Crystal & Symmetry & System & Method & Remark & Result \\
\hline
PtIn2 & Fm-3m & Cd substituting for In, 1 in 16 & DFT-LDA & doubtful: it includes the strain energy of another functional's geometry & substitution energy E$_{sub}$ 0.38 eV \\
Hf$_{3}$Cu & P4/mmm, #123 & (110) facet, 8.8 Å film & r²SCAN & - & surface energy 1.91 J m⁻² \\
Ga$_{2}$(SeO$_{3}$)$_{3}$ (gallium(III) selenite) & P6$_{3}$/m, #176 & at 300 K & r²SCAN & - & intragranular κ$_{lat}$ along the a axis (grain size 100 nm) 2.2 W m⁻¹ K⁻¹; lattice contribution to the thermal conductivity along b within one grain of size 100 nm 2.2 W m⁻¹ K⁻¹; single-grain lattice thermal conductivity κ$_{l}$ (c axis, 100 nm grain) 4.6 W m⁻¹ K⁻¹ \\
PbBiVO$_{5}$ & C2/m, #12 & (11$\bar{1}$) facet, Pb-terminated, with O beneath, from the bulk band edges & r²SCAN & - & surface electron affinity 2.34 eV \\
Sr$_{2}$NiO$_{3}$Cl & P4/nmm, #129 & (100) facet, 5.7 Å film & DFT-LDA & doubtful: it includes the strain energy of another functional's geometry & surface energy 1.19 J m⁻² \\
Nb2IrB2 & P4/mbm & - & r²SCAN & - & unscreened free-carrier plasma energy ħω_p 3.60 eV; solar-weighted absorptance of an optically thick sample 46 %; VLT (10 nm film) 20 %; hyperbolic bandwidth 0.00 eV; average imaginary part of the interband relative permittivity (800–2500 nm) 32 \\
Li$_{2}$MnPtO$_{6}$ & C2, #5 & - & r²SCAN & - & net spin moment 0.10 μB/atom \\
V$_{5}$P$_{3}$ & P6$_{3}$/mcm, #193 & (0001) facet & r²SCAN & - & surface energy 1.62 J m⁻² \\
BaMg2S3 & Immm & - & r²SCAN & - & electron–LO-phonon coupling constant α$_{e}$ 2.02; electron polaron binding energy 72 meV; e⁻ polaron eff. mass 0.68 m₀; Fröhlich electron-phonon coupling parameter for holes 2.33; hole polaron binding energy 83 meV; polaron-renormalised hole mass 0.95 m₀ \\
BaCa3Ge8 & R32 & - & PET-MAD-S 1.6 (machine-learned potential) & - & atomic volume 24.8 Å^3/atom \\
HfCoIn$_{5}$ & P4/mmm, #123 & - & r²SCAN & - & resistivity–mean free path product along the worst axis 31.6 ×10⁻¹⁶ Ω m² \\
LiMnF4 & I41md & - & HSE & - & calculated minimum direct energy gap 4.01 eV \\
Mn$_{3}$V(PO$_{4}$)$_{4}$ & Pm, #6 & - & r2SCAN+U & - & d ln M/d ln V 0.15; bulk modulus 52.4 GPa \\
Nd2NCl3 & Pbcn & - & r²SCAN & 4f levels left out & linear pressure coefficient of E$_{g}$ 9.9 meV/GPa; calculated change in band gap per unit volumetric strain -0.54 eV; calculated derivative of the smallest direct gap with respect to ln V -0.51 eV; bulk modulus 54.8 GPa \\
Ba$_{2}$IrAu & P2$_{1}$/m, #11 & - & r²SCAN & - & atomic volume 32.6 Å^3/atom \\
C$_{17}$H$_{17}$NO & P2$_{1}$, #4 & - & HSE & - & calculated band gap E$_{g}$ 3.69 eV \\